formula, space group, theory, remark, net moment per formula unit [μB]
Sr5La2Pd17, No. 164, r²SCAN, -, 0.00
CoRuAl, No. 107, LDA (VWN), another spin order may be lower, 1.84
Mo2IrB2, No. 58, GGA-PBEsol, -, 0.00
TlBiMoO5, No. 2, GGA-PBEsol, -, 0.00
YFe4Al8, No. 139, GGA-PBEsol, -, 5.15
Fe3CoNi, P4mm, HSE, another spin order may be lower, 11.04
post-perovskite Fe2O3, Cmcm, LDA, other calculations of this phase find no net moment, 7.07
TaRe2C2, No. 194, r²SCAN, -, 0.00
TcGa31Sn7Sb16AsTe8, Cm, r²SCAN+rVV10, -, 5.00
Pb2Cu10O4(SeO3)4Cl7, Cm, r²SCAN+rVV10, -, 3.00
BeSnF4, No. 13, rev-vdW-DF2, -, 0.00
ZrIrB, No. 62, r²SCAN, -, 0.00
NiTa2O6, P-421m, mBJ, another spin order may be lower, 2.00
Sr3Ga3Sn2TaO14, No. 150, HSE, -, 0.00
Mn2PdCl8, No. 12, r²SCAN+U+rVV10, -, 0.00
LiPbF3, No. 160, r²SCAN, -, 0.00